We ran r2SCAN+rVV10 on C10H8BrNO3 (P21) and found that its mh* along b is 1.8 m0, its mh* (12° from a) is 5.5 m0 and its hole effective mass mh* at 12° from the (001) normal is 12 m0. When MgGa7 (Fm-3m) is calculated with DFT-r2SCAN (remark: metallic, and in good metals electrons carry most of the heat), the ratio of bulk to shear moduli (K/G) is 5.41, the P-wave velocity VP is 3.45 km/s, the transverse elastic wave velocity vt is 1.33 km/s, the Debye-averaged speed of sound is 1.50 km/s, the Debye characteristic temperature is 171 K and the amorphous limit of the lattice thermal conductivity is 0.50 W/mK. We ran DFT-r2SCAN on FeNi12Pt3 (P4/mmm) and found that its magnitude of the Fe spin magnetic moment with spin-orbit coupling is 3.17 μB, its magnitude of the Ni spin magnetic moment with spin-orbit coupling is 0.90 μB, its magnitude of the Pt spin magnetic moment with spin-orbit coupling is 0.35 μB and its total spin mag. moment incl. SO coupling is 14.08 μB per formula unit. When Rh2Te (Pnma) is calculated with DFT-r2SCAN, the ratio of absorption cross-section to particle volume for a small sphere suspended in water at wavelengths of 400 to 700 nm is 12 μm²/μm³ and the ratio of absorption cross-section to particle volume for a small sphere suspended in water at wavelengths of 700 to 1350 nm is 4.3 μm²/μm³. We ran r2SCAN+U+rVV10 on Cs3V2Cl9 (P63/mmc) and found that its electron effective mass in the ab plane is 5.0 m0. We ran HSE06+D3(BJ) on CdSbO2F (P21/m) (+1% biaxial strain in the (100) plane, other dimensions held) and found that its calculated lowest direct bandgap is 3.216 eV, its E(ε) − E(0) is 1.856 meV per atom and its mean biaxial stress (tension positive) is 1.927 GPa. We ran DFT-PBEsol on CsYHgF6 (P312) (+1% uniaxial deformation along [0001]) and found that its calculated lowest direct bandgap is 3.448 eV. When Ca2Co5C4 (Fmmm) is calculated with DFT-r2SCAN, the ⟨V_Bader⟩(Ca) is 11.8 Å3, the ⟨V_Bader⟩(Co) is 10.5 Å3 and the ⟨V_Bader⟩(C) is 10.3 Å3.